Computed values

* Ca23ZnZr4O32 [Amm2]: r²SCAN0 ΔE_f -3.3 eV per atom
* Cu3NbTe3S [R3m]: r²SCAN and r²SCAN+rVV10 refractive index n_⊥ for polarisation normal to c 3.005, n (E ∥ c) 2.840
* TaRbF6 [#148]: r²SCAN energy above the hull (EAH) 0.0 meV per atom, cohesive energy E_c 5.27 eV per atom, crystal density 4.87 g/cm3, energy of formation including the spin-orbit interaction -3.522 eV per atom
* AlCu4(100) surface [#87], 8.6 Å film: PBEsol E_vac − E_F 4.4 eV
* In3LaS6 [#11], at 300 K: r²SCAN median heat-carrier speed in the most thermally conductive direction 1.5 km/s, median relaxation time of heat-carrying phonons along the highest-κ direction 5.3 ps
* FeMnB [#63]: r²SCAN maximum atomic magnetic moment μ_max 3.14 Bohr magnetons, magnetization 0.00 T, magnitude of the spin polarisation P at the Fermi energy 0.00 %, lowest energy among non-FM spin configurations, referenced to FM -191 meV per magnetic atom
* Lu2SSe2 [#44]: HSE06 crystal density 6.637 g/cm3, mean nearest-neighbour distance 2.730 Å
* C8H18O12U [#2]: r²SCAN+rVV10 shear modulus μ 8.8 GPa, modulus of elasticity 22.5 GPa, lateral contraction ratio ν 0.28, crystal density 2.52 g/cm3, bulk modulus 15.2 GPa, elastic anisotropy index Aᵁ 1.8
* RhNb2Ti5 [#42]: r²SCAN spectral position of the reflectivity minimum 400 nm, reflectance R(λ_dip) 51 %
* InAg2O4 [#88]: HSE06 mean atomic volume 12 A^3/atom
* Bi2O5Te [#39], Sb-on-Te substitution (Sb_Te): r²SCAN+rVV10 with HSE06 band edges (−1/+1) CTL above the VBM 1.03 eV, (−1/+1) CTL below the CBM 2.11 eV
* Sr2FeAlO6 [P4/mmm]: r²SCAN+U bulk modulus 159 GPa
* Sc2V3O8 [P-1]: HSE06 high-frequency dielectric constant ε_∞ 6.78, refractive index 2.60, birefringence magnitude 1.190, below-gap reflectance 0.198, electronic polarizability volume 22.3 Å³ per formula unit
* ZrZnInAl [Pmmm]: LDA mean atomic volume 17 A^3/atom
* SnO [#57], 119Sn Mössbauer parameters: r²SCAN+rVV10 Sn IS vs. CaSnO3 or SnO2 2.86 mm/s, Sn Mössbauer ΔE_Q 2.13 mm/s, electric field gradient V_zz at Sn -25.6 ×10²¹ V/m², asymmetry parameter η of the Sn EFG tensor 0.20
* rutile-type ZrO2: PBEsol ΔE_f -3.5 eV per atom [measured: ZrO2 (phase not stated): formation enthalpy -258.2 kcal/mol (298 K)]
* AgCoLa2C [#123]: r²SCAN maximum sphere-projected spin moment 1.12 Bohr magnetons
* CuNaK2Cl5 [#36]: r²SCAN+U+rVV10 nearest-neighbour Cu–Cl distance 2.29 Å, nearest-neighbour Na–Cl distance 2.70 Å, nearest-neighbour K–Cl distance 2.96 Å
* Zn6Hf2Y [#191]: r²SCAN spectral position of the reflectivity minimum 400 nm, reflectance R(λ_dip) 36 %
* 3R-WSe2, Ni-on-W substitution (Ni_W), in the growth that favours it most: r²SCAN+rVV10 with HSE06 band edges formation energy (charge -4, Fermi level at VBM) 7.72 eV
* In3Au2AgY2Ca [#38]: r²SCAN elastic constant C11 82.6 GPa, elastic constant C12 68.9 GPa, elastic constant C13 66.7 GPa, elastic constant C22 126 GPa, elastic constant C23 47.8 GPa, elastic constant C33 128 GPa
* Al4Ir5Mo [#123]: PBEsol bulk modulus B_0 263 GPa
* Bi8InSr4 [#25]: r²SCAN+rVV10 resistivity–mean free path product along the worst axis 112 ×10⁻¹⁶ Ω m²
* MnCuRb2S4 [#70]: r²SCAN+rVV10 shifted to the HSE06 gap calculated onset energy in excess of the band gap E_g 0.21 eV, direct absorption coefficient at 589 nm 18 per μm, limiting efficiency of a 0.5-micrometre-thick solar cell based on the direct absorption spectrum 16.6 %